Computed values

Task: estimate the r2SCAN+U+rVV10 result for Tl₄CrI₆ [Cccm].
Answer: hole mass (along b) 6.5 m_e, hole mass (along c) 11 m_e and hole mass (along a) 23 m_e